- Rb2Ce2Se5 [Cmce, no. 64]: r2SCAN+rVV10 net magnetic moment μ 0.00 Bohr magnetons per atom
- Hf(SO4)2 (hafnium disulfate) [Pnma, no. 62], electron transport: HSE06 with spin–orbit coupling peak thermoelectric power factor per relaxation time at 300 K 14 ×10¹⁰ W/(m K² s), peak thermoelectric power factor per relaxation time at 600 K 25 ×10¹⁰ W/(m K² s), peak thermoelectric power factor per relaxation time at 900 K 29 ×10¹⁰ W/(m K² s)
- Rb2PdF6 [P-3m1], on the lattice of K2PdF6: r2SCAN meta-GGA lowest zone-center optical phonon frequency (negative if imaginary) 98.44 cm^-1, mean electronic dielectric constant ε_∞ 2.626, orientationally averaged refractive index in the long-wavelength limit 1.621, birefringence n_∥ − n_⊥ relative to the optic axis -0.043
- Mg2VO4 [I41/amd, no. 141]: r2SCAN+U shear modulus 53.7 GPa, elastic modulus (E) 146 GPa, Poisson ratio (ν) 0.36, mass density 3.76 g cm⁻³, bulk modulus B 169 GPa, universal anisotropy index (5G_V/G_R + K_V/K_R − 6) 9.4; vs expt.: Mg2VO4 (spinel, Fd-3m): density 3.66 g/cm³ (X-ray density)
- ordered Sn0.125Ge0.125Si0.75 [Pmm2, no. 25], applied [010]–[001] shear of +1.5%: DFT (PBEsol) (remark: without LO-TO splitting) highest optical phonon frequency at Γ 478 cm^-1
- AgIn5Sb(100) surface [I4mm, no. 107], 4.9 Å slab: PET-OMat-S (machine-learned potential) (remark: doubtful: the cell's symmetry or starting geometry may have kept it from a lower structure) surface energy σ 0.37 J/m2
- LiICl2 [P63/mmc, no. 194], at 2 GPa: r2SCAN meta-GGA onset energy of strong light absorption (abs. coeff. 10/μm) 3.564 eV, reflectivity at 589 nm 15.11 %, refractive index at a wavelength of 589 nm 2.271, imaginary part of the refractive index at 589 nm 0.042, refractive index at a wavelength of 193 nm 1.544, imaginary part of the refractive index at 193 nm 0.616
- Al2Se3 [Cc], -2% biaxial strain in the (001) plane: HLE16 mean electronic dielectric constant ε_∞ 4.858, orientationally averaged refractive index in the long-wavelength limit 2.204